Ba8PtO2 (C2/m) was studied in r2SCAN meta-GGA (remark: the magnetic order is undecided), where its net moment per formula unit equals 0.57 μB.
Ba2FeNbO6 (Fm-3m) was studied in MGGAC (remark: not the ground state), where its total magnetic moment equals 4.99 μB/formula unit.
CsCeCdSe3 (Cmcm) was studied in DFT (PBE) (remark: in its own antiferromagnetic order), where its magnetic moment per formula unit equals 0.00 μB.
Within r2SCAN meta-GGA, ScTiNiSi2 (Pmmn) is found to have a magnetic moment of 0.00 μB/formula unit.
Zn2VO4 (C2/m) was studied in DFT (PBEsol), where its net magnetic moment equals 1.00 μB per formula unit.
Mg2Cu2SnGe (P-4m2) was studied in r2SCAN meta-GGA, where its net moment per formula unit equals 0.00 μB.
L10 MnGa (P4/mmm) was studied in DFT (PBEsol) (remark: not the ground state), where its total magnetic moment equals 0.00 μB per formula unit.
PbSi6 (R-3) was studied in r2SCAN meta-GGA, where its net magnetic moment equals 0.00 μB per formula unit.